tetragonal In$_{2}$CaGe$_{2}$ (I4/mmm); DFT (r2SCAN); conventional cell volume (10 atoms): 245.9 Å³
monoclinic InNaMg$_{2}$Se$_{4}$ (Cm); WC; conventional cell volume (Z = 2): 447.9 Å³
MgLu2Zn (Fm-3m); DFT (PBEsol); conventional cell volume: 355.1 Å³; number of formula units Z: 4; volume per atom: 22.20 Å³
tetragonal AgLaOSe (P4/nmm); hybrid DFT (HSE06); conventional cell volume (Z = 2): 160.5 Å³
TaWInC (P-6m2); DFT (r2SCAN); conventional cell volume: 120.9 Å³; number of atoms in the cell: 8; volume per atom: 15.12 Å³
BaSrCa2Te8 (P422); PET-MAD-S 1.6 (machine-learned potential); conventional cell volume: 411.1 Å³; number of formula units Z: 1; volume per atom: 34.26 Å³
orthorhombic ordered Ga$_{0.5}$Al$_{0.5}$P$_{0.25}$As$_{0.75}$ (Amm2); DFT-LDA; conventional cell volume: 346.3 Å³; number of atoms in the cell: 16; volume per atom: 21.65 Å³
monoclinic Zn$_{3}$Mg$_{3}$S$_{5}$Se (Cm); hybrid DFT (HSE06); conventional cell volume (24 atoms): 524.5 Å³